DFT results

With DFT (r2SCAN), we obtain for V2CuGa in P4/mmm, No. 123 a reflectance at a wavelength of 450 nm of 55 %, a reflectance at a wavelength of 550 nm of 54 %, a reflectance at a wavelength of 633 nm of 51 % and a reflectance at a wavelength of 650 nm of 50 %.